First-principles data

HSE06 hybrid DFT gives AgGaTeS (space group No. 24) a calculated least direct gap of 1.57 eV.

HSE06 hybrid DFT gives Ag2MgP2S6 (space group No. 15) a calculated least direct gap of 3.71 eV.

HSE06 hybrid DFT predicts that LiYAuGa intermetallic (space group No. 216) has a calculated least direct gap of 1.41 eV, a calculated band gap with spin-orbit coupling of 0.46 eV and a calculated least direct gap with spin-orbit coupling of 1.36 eV.

HSE06 hybrid DFT predicts that Pr3Si2S8I (space group No. 15) (remark: 4f levels left out) has a calculated least direct gap of 3.53 eV.

HSE06 hybrid DFT gives C10H4Br2N4S4 (space group P21/c) a calculated least direct gap of 1.92 eV and a calculated band gap with spin-orbit coupling of 1.92 eV.

HSE06 hybrid DFT gives Ba2GeO4 (space group No. 62) a calculated least direct gap of 4.55 eV and a calculated band gap with spin-orbit coupling of 4.55 eV.

HSE06 hybrid DFT predicts that BiInS2 (space group P21/m) has a calculated least direct gap of 0.90 eV, a calculated band gap with spin-orbit coupling of 0.60 eV and a calculated least direct gap with spin-orbit coupling of 0.70 eV.

HSE06 hybrid DFT gives CuBSeS (space group No. 24) a calculated least direct gap of 2.58 eV and a calculated band gap with spin-orbit coupling of 2.55 eV.

HSE06 hybrid DFT predicts that Re2SiO6 (space group No. 162) has a calculated least direct gap of 1.05 eV and a calculated band gap with spin-orbit coupling of 0.70 eV.

HSE06 hybrid DFT gives Ba2V2F11 (barium vanadium fluoride) (space group No. 145) a calculated least direct gap of 1.91 eV.

HSE06 hybrid DFT gives BaSiTeO6 (space group No. 149) a calculated least direct gap of 5.65 eV, a calculated band gap with spin-orbit coupling of 5.44 eV, a density of 5.17 g/cm³ and an energy above competing phases of 24 meV/atom.

GW (G0W0@r²SCAN) predicts that As2SO6 (space group No. 18) has a calculated least direct gap of 7.30 eV, a quasiparticle weight at valence top of 0.80, a quasiparticle weight at conduction bottom of 0.83, a calculated band gap with spin-orbit coupling of 7.00 eV and a calculated least direct gap with spin-orbit coupling of 7.27 eV.

HSE06 hybrid DFT predicts that natisite-type Na2TiGeO5 has a calculated least direct gap of 5.51 eV and a calculated band gap with spin-orbit coupling of 5.33 eV.

HSE06 hybrid DFT gives Zn4In2O7 (zinc indium oxide) (space group No. 194) a calculated least direct gap of 2.27 eV.

r²SCAN+rVV10 predicts that C14H8O4 (space group P21/c) has a calculated least direct gap of 1.80 eV.

HSE06 hybrid DFT predicts that Fr2ZrI6 (francium zirconium iodide) (space group No. 225) has a calculated least direct gap of 2.67 eV, a calculated band gap with spin-orbit coupling of 2.41 eV and a calculated least direct gap with spin-orbit coupling of 2.45 eV.

HSE06 hybrid DFT gives RhS2 (rhodium sulfide) (space group No. 62) a calculated least direct gap of 1.36 eV and a calculated band gap with spin-orbit coupling of 0.98 eV.

HSE06 hybrid DFT gives CsLa3SnTe3 (cesium lanthanum tin telluride) (space group No. 11) a calculated least direct gap of 0.21 eV.

HSE06 hybrid DFT predicts that CsRbIrF6 (cesium rubidium iridium fluoride) (space group No. 149) has a calculated least direct gap of 2.18 eV.

r2SCAN meta-GGA gives La3BeScS7 (lanthanum beryllium scandium sulfide) (space group No. 173) a calculated least direct gap of 1.35 eV.

r²SCAN+rVV10 gives Tl5AsSe4Br2 (space group No. 38) a calculated least direct gap of 0.88 eV and a calculated band gap with spin-orbit coupling of 0.73 eV.

r²SCAN+rVV10 predicts that NaZn2InTe4 (space group I-42m) has a calculated least direct gap of 1.48 eV and a calculated band gap with spin-orbit coupling of 1.22 eV.

r²SCAN+U gives La2CoRhO6 (lanthanum cobalt rhodium oxide) (space group No. 14) a calculated least direct gap of 0.07 eV.

HSE06 hybrid DFT predicts that KBaAs (potassium barium arsenide) (space group No. 194) has a calculated least direct gap of 1.21 eV and a calculated band gap with spin-orbit coupling of 1.10 eV.